Calculated properties

Formula & Space group & Theory & Imaginary part of the dielectric constant due to interband transitions at 3 eV & Imaginary part of the dielectric constant due to interband transitions at 5 eV \\
\hline
ScY$_3$La$_4$Te$_8$ & No. 166 & r²SCAN+rVV10 & 2.0 & 9.8 \\
YLa$_2$Si$_2$ & No. 127 & r²SCAN & 13 & 9.5 \\